First-principles data

| Formula | Space group | System | Theory | Remark | Result |
|---|---|---|---|---|---|
| MgAg6Ga5 | C2/m | - | r2SCAN | - | real part of the relative permittivity at 633 nm -26; ε_2 at 633 nm 19 |
| RbBiSe2 | R-3m | - | r2SCAN | - | electron effective mass m* 0.20 m₀ |
| Pd(001) on TiO2(110) (brookite structure) | - | - | r2SCAN+rVV10 | this method failed a lab check: a work of adhesion's change between two substrates | ideal work of separation (W_sep) 1.18 J m⁻²; work of adhesion (limited to the metal's work of cohesion) 1.18 J m⁻²; Young's contact angle 116 ° |
| Hf2ON2 | P1 | He interstitial | r2SCAN | - | binding energy E_b of one inserted He atom -1.25 eV; excess volume of the cell with one added He atom over the pristine cell 2.3 Å3; change in total magnetic moment of the cell on adding one He atom 0.00 Bohr magnetons |
| MgBr2 | P-3m1 | - | r2SCAN+rVV10 | - | root-mean-square displacement of magnesium along the c axis at 298 K 0.154 Å; rms displacement of Mg perpendicular to c at 298 K 0.116 Å; root-mean-square displacement of bromine along the c axis at 298 K 0.131 Å; rms displacement of Br perpendicular to c at 298 K 0.119 Å |
| Be2Zn2TeS3 | Cm | - | r2SCAN | without LO-TO splitting | maximum zone-center phonon frequency (no LO-TO splitting) 548 1/cm |
| HfCoSn | P-62c | treated as non-magnetic | r2SCAN | - | computed electronic band gap 0.00 eV |
| InZr4N3 | P63/mmc | - | r2SCAN with the coupling to phonons | - | Sommerfeld constant from r2SCAN with any spin-orbit coupling correction included 6.81 mJ/(mol K²) |
| ZnO/Mg0.1875Cd0.25Zn0.5625O on ZnO(0001) | - | - | HSE06 + SOC | this method failed a lab check: barrier for holes | valence band offset (first layer relative to the second layer) 0.0945 eV |
| CuInSe2(110) on a BeTe(110) substrate | - | - | HSE06 | - | valence band offset (film relative to the substrate) -0.19 eV |
| Cs2(N3)Br | P4/mbm | holes | HSE06 + SOC | - | Seebeck coefficient (1e+18 cm⁻³ doping, 600 K) 727 μV K⁻¹; Seebeck coefficient (1e+19 cm⁻³ doping, 600 K) 528 μV K⁻¹; Seebeck coefficient (1e+20 cm⁻³ doping, 600 K) 330 μV K⁻¹; Seebeck coefficient (1e+21 cm⁻³ doping, 600 K) 138 μV K⁻¹ |
| Sr3Cu4Al4 | I-43m | - | r2SCAN | - | Cu 3d electron count per atom (filled states) 9.8; normalized first moment of the occupied Cu 3d projected density of states about E_F -3.31 eV; Al 3p electron count per atom (filled states) 2.9; normalized first moment of the occupied Al 3p projected density of states about E_F -2.55 eV |